Calculated properties

ordered SnSe0.5S0.5 (Pmc2_1); r2SCAN+rVV10; calculated logarithmic volume derivative of the minimum direct bandgap 4.47 eV; K 29.9 GPa
Sr2LaCu3O6 (P4/mmm); r2SCAN; calculated logarithmic volume derivative of the minimum direct bandgap -5.21 eV; normalized volume derivative of the magnetic moment, (V/M)(dM/dV) 0.24; K 114 GPa
Gd5Mo2O12 (P1); r2SCAN+U; calculated logarithmic volume derivative of the minimum direct bandgap 3.23 eV; normalized volume derivative of the magnetic moment, (V/M)(dM/dV) 0.33; K 150 GPa
Cr2OSe (P2_1/m); r2SCAN; calculated logarithmic volume derivative of the minimum direct bandgap 3.70 eV; normalized volume derivative of the magnetic moment, (V/M)(dM/dV) 0.26; K 82.4 GPa
zinc disulfate (ZnS2O7) (P-1); r2SCAN; calculated logarithmic volume derivative of the minimum direct bandgap -4.14 eV; K 26.4 GPa
BiOSe (I4/mmm); r2SCAN; calculated logarithmic volume derivative of the minimum direct bandgap -0.65 eV; K 76.7 GPa
GePS (Pnna); r2SCAN+rVV10; calculated logarithmic volume derivative of the minimum direct bandgap 1.09 eV; K 22.6 GPa
vanadium(III) fluoride (VF3) (C2/c); r2SCAN+U; calculated logarithmic volume derivative of the minimum direct bandgap 1.96 eV; normalized volume derivative of the magnetic moment, (V/M)(dM/dV) 0.02; K 23.9 GPa